We ran r2SCAN+rVV10 on Fm-3m ScSe(100) on Fm-3m Na2O(111) (remark: this method failed a lab check: work of separation) and found that its work of separation per unit area is 0.588 J m⁻².
When Th2BeSrN4 in #63 is calculated with DFT-r2SCAN, the CBM effective mass is 0.63 m0.
When Pd2PtZn2O8 in C2/m is calculated with DFT-PBEsol (remark: doubtful: two programs disagree under PBEsol), the 193 nm extinction coefficient is 1.214.
We ran PET-OMat-S (machine-learned potential) on D022 Ni3Ta in #139 (remark: without LO-TO splitting) and found that its highest-frequency Γ mode without LO–TO splitting is 242 1/cm.